r²SCAN gives GaMg2Y3 (P-3m1) a volume of 25.6 Å³ per atom.